| formula | space group | system | method | remark | result | lab value |
|---|---|---|---|---|---|---|
| TlPF6 | R-3m | +1.6% biaxial strain in the (0001) plane | HSE06+BSE | - | binding energy of the lowest direct exciton 1.560 eV; energy of the lowest bright exciton 6.083 eV; refractive index at 589 nm with excitons 1.641 | - |
| hexagonal SiO2 | No. 182 | +2.4% axial strain in the [0001] direction | HSE06+BSE | - | binding energy of the lowest direct exciton 1.341 eV; refractive index at 589 nm with excitons 1.509 | unstrained SiO2 (amorphous, fused quartz): refractive index = 1.46 (visible); unstrained SiO2 (α-quartz, P3121): exciton binding energy = 0.6 eV (single crystal, approximate, absorption edge minus first exciton peak) |
| monoclinic Ba2LaTaO6 | No. 12 | - | HSE06+BSE | doubtful | binding energy of the lowest direct exciton 0.607 eV; refractive index at 589 nm with excitons 2.184 | - |
| trigonal RbLiCrO4 | No. 159 | - | HSE06+BSE | - | binding energy of the lowest direct exciton 3.232 eV | - |
| cubic Cs2NaAlF6 | No. 225 | - | G0W0+BSE | - | binding energy of the lowest direct exciton 1.332 eV; energy of the lowest bright exciton 9.305 eV; refractive index at 589 nm with excitons 1.522 | - |
| cubic Ba2AlNbO6 | No. 225 | +1.2% axial strain in the [111] direction | HSE06+BSE | - | binding energy of the lowest direct exciton 0.771 eV; refractive index at 589 nm with excitons 2.260 | - |
| HfAsO4F | C2/m | - | HSE06+BSE | - | binding energy of the lowest direct exciton 1.609 eV; energy of the lowest bright exciton 5.154 eV; refractive index at 589 nm with excitons 1.871 | - |
| B1 KF | - | - | HSE06+BSE | - | binding energy of the lowest direct exciton 1.686 eV; energy of the lowest bright exciton 6.397 eV; refractive index at 589 nm with excitons 1.480 | exciton binding energy = 0.9 eV (tightly bound (Frenkel) exciton), refractive index = 1.362 (carobbiite, at 589 nm) |
| rhombohedral Ca2AuO2Cl | No. 166 | +2% (0001) biaxial strain | HSE06+BSE | - | binding energy of the lowest direct exciton 0.748 eV; energy of the lowest bright exciton 3.411 eV; refractive index at 589 nm with excitons 2.175 | - |
| orthorhombic Ba2ScBiSn2O9 | No. 65 | - | HSE06+BSE | - | binding energy of the lowest direct exciton 0.383 eV; energy of the lowest bright exciton 3.190 eV; reflectance at 589 nm 16.82 %; refractive index at 589 nm 2.391 | - |
| MgHfN2 | P3m1 | -0.5% biaxial strain in the (11-20) plane | HSE06+BSE | - | binding energy of the lowest direct exciton 0.454 eV; energy of the lowest bright exciton 3.915 eV; refractive index at 589 nm with excitons 2.739 | - |
| monoclinic Li3H3I2ClBr3 | No. 8 | +1% (001) biaxial strain | HSE06+BSE | - | binding energy of the lowest direct exciton 1.494 eV; energy of the lowest bright exciton 4.027 eV; refractive index at 589 nm with excitons 1.932 | - |
| cubic Kr | No. 225 | - | G0W0+BSE | - | binding energy of the lowest direct exciton 2.022 eV; energy of the lowest bright exciton 9.771 eV; onset of strong absorption (10 per μm) 9.520 eV; reflectance at 589 nm 2.465 %; refractive index at 589 nm 1.373; refractive index at 193 nm 1.469 | Kr (fcc, Fm-3m): exciton binding energy = 1.53 eV (Wannier series Rydberg, fitted for n >= 2); Kr (solid, Fm-3m): refractive index = 1.346 (at 546.1 nm, solid at the triple point) |
| tetragonal InPS4 | No. 82 | +0.5% axial strain in the [001] direction | HSE06+BSE | - | binding energy of the lowest direct exciton 0.384 eV; refractive index at 589 nm with excitons 2.578 | unstrained InPS4 (I-4): refractive index = 2.3495 (at 643.8 nm, in the basal plane) |
| monoclinic CaClI | No. 12 | at 2 GPa | HSE06+BSE | - | binding energy of the lowest direct exciton 0.811 eV; refractive index at 589 nm with excitons 2.082 | - |
| K3SbO4 | Imm2 | - | HSE06+BSE | - | binding energy of the lowest direct exciton 1.748 eV; energy of the lowest bright exciton 2.849 eV | - |
| orthorhombic La4PtO8 | No. 65 | - | HSE06+BSE | doubtful | binding energy of the lowest direct exciton 1.212 eV | - |
| monoclinic Ca3WO6 | No. 12 | -1.5% axial strain in the [100] direction | HSE06+BSE | - | binding energy of the lowest direct exciton 1.148 eV; energy of the lowest bright exciton 4.003 eV; refractive index at 589 nm with excitons 2.178 | - |
| PbMg2Cl6 | P-31m | +3.38% shear strain between [1-100] and [11-20] | HSE06+BSE | - | binding energy of the lowest direct exciton 0.868 eV; energy of the lowest bright exciton 4.388 eV; onset of strong absorption (10 per μm) 4.202 eV; reflectance at 589 nm 12.90 %; refractive index at 589 nm 2.121 | - |
| beta-cristobalite-type GeO2 | No. 122 | - | HSE06+BSE | - | binding energy of the lowest direct exciton 1.147 eV; energy of the lowest bright exciton 4.838 eV; refractive index at 589 nm with excitons 1.733 | GeO2 (amorphous): refractive index = 1.607 (at 589 nm) |
| delafossite CuAlO2 | R-3m | - | HSE06+BSE | - | binding energy of the lowest direct exciton 0.572 eV; energy of the lowest bright exciton 3.586 eV; refractive index at 589 nm with excitons 2.465 | - |
| rhombohedral RbBrF6 | No. 166 | using the CsBrF6 cell parameters | HSE06+BSE | - | binding energy of the lowest direct exciton 3.052 eV; energy of the lowest bright exciton 2.856 eV | - |
| rhombohedral Lu2C3N6 | No. 155 | +2.25% (10-10) biaxial strain | HSE06+BSE | doubtful | binding energy of the lowest direct exciton 0.850 eV; energy of the lowest bright exciton 4.004 eV; refractive index at 589 nm with excitons 2.119 | - |
| rhombohedral CaY2ZrO6 | No. 146 | [0001], [11-20] shear strain component = +6.75% | HSE06+BSE | - | binding energy of the lowest direct exciton 1.009 eV; energy of the lowest bright exciton 5.459 eV; refractive index at 589 nm with excitons 2.060 | - |
| monoclinic ScInC3N6 | No. 8 | using the YScC3N6 cell parameters | HSE06+BSE | - | binding energy of the lowest direct exciton 0.634 eV; energy of the lowest bright exciton 2.571 eV | - |
| trigonal CsKTeF6 | No. 149 | - | HSE06+BSE | - | binding energy of the lowest direct exciton 2.188 eV; energy of the lowest bright exciton 3.225 eV; onset of strong absorption (10 per μm) 3.161 eV; reflectance at 589 nm 5.449 %; refractive index at 589 nm 1.609 | - |
| monoclinic AgZnSO4F | No. 15 | - | G0W0+BSE | - | binding energy of the lowest direct exciton 1.321 eV; refractive index at 589 nm with excitons 1.695 | - |
| trigonal KMgSbCl6 | No. 149 | - | HSE06+BSE | - | binding energy of the lowest direct exciton 0.981 eV; energy of the lowest bright exciton 3.398 eV; refractive index at 589 nm with excitons 2.066 | - |
| tetragonal NaCdPO4 | No. 82 | - | G0W0+BSE | - | binding energy of the lowest direct exciton 1.351 eV; energy of the lowest bright exciton 5.453 eV; refractive index at 589 nm with excitons 1.581 | - |
| KNa2YCl6 | R3 | - | HSE06+BSE | - | binding energy of the lowest direct exciton 2.158 eV; energy of the lowest bright exciton 4.978 eV; refractive index at 589 nm with excitons 1.753 | - |
| Rb2SnH5F | I4mm | +0.75% uniaxial strain along [100] | HSE06+BSE | - | binding energy of the lowest direct exciton 0.922 eV | - |
| HfGeO4 | I41/a | -1.2% uniaxial strain along [100] | HSE06+BSE | - | binding energy of the lowest direct exciton 0.419 eV; energy of the lowest bright exciton 5.902 eV; refractive index at 589 nm with excitons 2.106 | - |